Computed values

orthorhombic Al$_2$B$_4$N$_3$P$_3$ (Amm2)
functional: PBE+D3(BJ)
volume of the unit cell: 320.2 Å³
number of atoms in the cell: 24

tetragonal Sr$_2$MgMoO$_6$
functional: r2SCAN+U
volume of the unit cell: 246.0 Å³
number of formula units Z: 2
volume per atom: 12.30 Å³

Ta2CN (P3m1)
functional: r2SCAN+D3(BJ)-ATM
volume of the unit cell (Z = 1): 53.58 Å³

NiAs-type PtSn (P63/mmc)
functional: r2SCANh
volume of the unit cell: 80.40 Å³
number of formula units Z: 2
volume per atom: 20.10 Å³

rhombohedral Ir$_3$Al$_3$Si (R$\bar{3}$m)
functional: HSE06
volume of the unit cell (hexagonal axes, Z = 3): 305.4 Å³

monoclinic Ba$_2$Zn$_2$Sb$_3$ (C2/m)
functional: r2SCAN+rVV10
volume of the unit cell: 875.8 Å³
number of formula units Z: 4

orthorhombic perovskite CdSnO$_3$
functional: r2SCAN
volume of the unit cell (Z = 4): 242.4 Å³

tetragonal Cs$_4$Sr$_4$AsPBi$_2$ (I4mm)
functional: MACE-MPA-0 (machine-learned potential)
volume of the unit cell: 1074 Å³
number of formula units Z: 2